[the study of a defect (r2SCAN, along one configuration coordinate)] Bi4O4Se3 (#38), lutetium substituting for bismuth: defect emission linewidth (FWHM) at room temperature = 0.43 eV, defect electron-phonon coupling strength (Huang-Rhys S) = 44.4
[the study of a defect (r2SCAN, along one configuration coordinate)] α-Zn2SiO4, titanium substituting for silicon: defect emission linewidth (FWHM) at room temperature = 0.65 eV, defect electron-phonon coupling strength (Huang-Rhys S) = 15.3